{"compound": "body-centered cubic Mo", "method": "PET-MAD-S 1.6 (machine-learned potential)", "volume of the unit cell (2 atoms) [Å³]": 31.62}
{"compound": "FeNi₅", "space_group": "P-6m2", "method": "PET-OMat-S (machine-learned potential)", "volume of the unit cell (6 atoms) [Å³]": 65.63}
{"compound": "YZr2Au", "space_group": "P4mm", "method": "SCAN", "volume of the unit cell (4 atoms) [Å³]": 93.77}
{"compound": "rocksalt AlSb", "space_group": "Fm-3m", "method": "r2SCAN", "volume of the unit cell [Å³]": 188.1, "number of atoms in the cell": 8}
{"compound": "Cs₂HgSn₃S₈", "space_group": "P2₁2₁2₁", "method": "BEEF-vdW", "volume of the unit cell [Å³]": 1936, "number of formula units Z": 4}
{"compound": "Er₂SnI₂", "space_group": "R-3m", "method": "r2SCAN+rVV10", "volume of the unit cell (hexagonal axes) [Å³]": 512.1, "number of formula units Z": 3, "volume per atom [Å³]": 34.14}
{"compound": "Ta₄RhNi", "space_group": "I422", "method": "PBEsol", "volume of the unit cell [Å³]": 191.6, "number of formula units Z": 2}
{"compound": "ZrTaW2C4", "space_group": "P-1", "method": "PBEsol", "volume of the unit cell (Z = 1) [Å³]": 87.71, "volume per atom [Å³]": 10.96}
{"compound": "YAlS₃", "space_group": "R32", "method": "MACE-MPA-0+D3(BJ) (machine-learned potential)", "volume of the unit cell (hexagonal axes, Z = 6) [Å³]": 617.1}
{"compound": "Ca₂RuC₁₈H₁₈Br₆", "space_group": "P-3", "method": "r2SCAN+rVV10", "volume of the unit cell (Z = 1) [Å³]": 533.2, "volume per atom [Å³]": 11.85}
{"compound": "PbLa2Se4", "space_group": "I-42d", "method": "r2SCAN+rVV10", "volume of the unit cell [Å³]": 755.7, "number of formula units Z": 4}
{"compound": "La2MgMnO6", "space_group": "P21/c", "method": "r2SCAN", "volume of the unit cell (Z = 2) [Å³]": 233.4, "volume per atom [Å³]": 11.67}
{"compound": "Sm₃VO₇", "space_group": "C2/m", "method": "r2SCAN", "volume of the unit cell (132 atoms) [Å³]": 2005}
{"compound": "CuBe₂Cr₃O₁₂", "space_group": "C2", "method": "PBE", "volume of the unit cell [Å³]": 534.2, "number of formula units Z": 2}
{"compound": "YSc₂S₄", "space_group": "Cmcm", "method": "r2SCAN", "volume of the unit cell (Z = 4) [Å³]": 568.1}
{"compound": "M'-type YTaO₄", "method": "SevenNet-0+D3(BJ) (machine-learned potential)", "volume of the unit cell (Z = 2) [Å³]": 148.9}